Within r2SCAN meta-GGA, PbAl2O4 (space group Ama2) is found to have a na of 1.872, a refractive index for light polarized along the b axis of 1.837 and a refractive index for polarisation parallel to the c-axis of 1.872. Measurements on PbAl2O4 (phase not stated) find a refractive index of 1.91 (at 589 nm, in the basal plane) and a refractive index of 1.85 (at 589 nm, along c).
ordered Mg0.5Cd0.5Se (space group Pmc2_1) was studied in r²SCAN and r²SCAN+rVV10, where its na equals 2.262, its refractive index for light polarized along the b axis equals 2.253 and its refractive index for polarisation parallel to the c-axis equals 2.273.
Within r2SCAN meta-GGA, Au2B2SeS3 (space group C2) is found to have a refractive index with the optical electric field at polar angle 36° from the z-axis and azimuthal angle 0° from the x-axis of 2.887, a refractive index for light polarized along the b axis of 3.079 and a refractive index with the optical electric field at polar angle 54° from the z-axis and azimuthal angle 180° from the x-axis of 3.241.
B1 F6 In1 Sn1 (space group C2) was studied in r2SCAN meta-GGA, where its refractive index with the optical electric field at polar angle 6° from the z-axis and azimuthal angle 0° from the x-axis equals 1.569, its refractive index with the optical electric field at polar angle 84° from the z-axis and azimuthal angle 180° from the x-axis equals 1.573 and its refractive index for light polarized along the b axis equals 1.629.
Within r2SCAN meta-GGA, Ag1 P1 Si1 (space group R3m) is found to have a no of 3.485 and a refractive index for polarisation parallel to the c-axis of 3.345.
Within r2SCAN meta-GGA, Al1 Cu1 P2 S6 (space group R3) is found to have a no of 2.695 and a refractive index for polarisation parallel to the c-axis of 2.064.
Within r2SCAN meta-GGA, ferroelectric KH2PO4 is found to have a na of 1.517, a refractive index for light polarized along the b axis of 1.503 and a refractive index for polarisation parallel to the c-axis of 1.472. In experiments on KH2PO4 (I-42d), the refractive index is 1.51 (in the basal plane, typical value). In experiments on KH2PO4 (KDP, I-42d), the refractive index is 1.4698 (single crystal, at 546 nm, along c).
Within r²SCAN and r²SCAN+rVV10, Al1 Cu1 Ge1 Te4 (space group I-4) is found to have a no of 3.474 and a refractive index for polarisation parallel to the c-axis of 3.420.
Mo1 S4 Se2 W2 (space group P3m1) was studied in r2SCAN meta-GGA, where its no equals 3.716 and its refractive index for polarisation parallel to the c-axis equals 2.259.